With PBEsol, we obtain for wurtzite beryllium sulfide (BeS) an entropy at 298.15 K of 30.46 J/(mol K). As measured, BeS (F-43m) has a standard entropy of 8.4 cal/(mol K) (298 K).
Calculations on ordered AlP₀.₅Sb₀.₅ (P3m1) with PET-OMAD-S (machine-learned potential) yield an entropy at 298.15 K of 56.52 J/(mol K).
Calculations on NaYSe₂ (R3̄m) with LDA yield an entropy at 298.15 K of 145.96 J/(mol K).
With PBEsol, we obtain for NbAl (I41/amd) an entropy at 298.15 K of 54.60 J/(mol K).